First-principles data

formula	symmetry	functional	mean imaginary part of the interband dielectric function from 800 to 2500 nm
DyRu4B4	I41/acd	r2SCAN	29
Sc4NSe3	Cmmm, no. 65	r2SCAN	19
EuSn3	Pm-3m	r2SCAN	80
Cr3V5	P4/mmm, no. 123	r2SCAN	21
YbRh2Ge2	I4/mmm	r2SCAN	37
YGe	Pnma, no. 62	r2SCAN	18
In3Ag3Zr2	Pmmm, no. 47	r2SCAN	28
Zn2Rh4ZrHf	P4/mmm, no. 123	r2SCAN	45